Calculated properties

hexagonal PdAgZn6 (space group P-6m2, hexagonal) / DFT-r2SCAN / shortest Zn–Zn distance 2.70 Å / closest Pd–Zn contact distance 2.71 Å / closest Ag–Zn contact distance 2.73 Å
orthorhombic AgGaPoSe (space group I212121, orthorhombic) / r2SCAN+rVV10 / closest Ga–Se contact distance 2.45 Å / closest Ag–Se contact distance 2.64 Å / closest Ga–Po contact distance 2.69 Å
cubic PuPt3 (space group Pm-3m, cubic) / DFT-r2SCAN / closest Pu–Pt contact distance 2.93 Å
orthorhombic RbGdMnTe3 (space group Cmcm, orthorhombic) / r2SCAN+rVV10 / closest Mn–Te contact distance 2.69 Å / closest Gd–Te contact distance 3.11 Å / closest Rb–Te contact distance 3.65 Å
hexagonal Zr6CuGa2 (space group P-62m, hexagonal) / DFT-r2SCAN / closest Zr–Cu contact distance 2.67 Å / closest Zr–Ga contact distance 2.92 Å
monoclinic Cs2KUSe4 (space group P2/m, monoclinic) / r2SCAN+rVV10 / closest U–Se contact distance 2.67 Å / closest K–Se contact distance 3.22 Å / closest Cs–Se contact distance 3.48 Å
tetragonal LaTcSi (space group P4/nmm, tetragonal) / DFT-r2SCAN / closest Tc–Si contact distance 2.47 Å / closest La–Tc contact distance 3.04 Å
Rb3PbCr2Cl9 (space group C2) / r2SCAN+U+rVV10 / closest Cr–Cl contact distance 2.37 Å / closest Pb–Cl contact distance 2.74 Å / closest Rb–Cl contact distance 3.28 Å
monoclinic Cs3AcU2Se6 (space group C2/m, monoclinic) / r2SCAN+rVV10 / closest U–Se contact distance 2.98 Å / closest Ac–Se contact distance 3.11 Å / closest Cs–Se contact distance 3.56 Å
monoclinic La6Pt3C (space group P21/c, monoclinic) / DFT-r2SCAN / closest La–C contact distance 2.59 Å / closest La–Pt contact distance 2.89 Å
tetragonal ScRhIn4Ga (space group P4/mmm, tetragonal) / DFT-r2SCAN / closest Rh–In contact distance 2.71 Å / closest In–Ga contact distance 3.07 Å / closest Sc–In contact distance 3.07 Å
MgPt2In (space group P4/mmm) / DFT-r2SCAN / closest Mg–Pt contact distance 2.82 Å / closest Pt–In contact distance 2.82 Å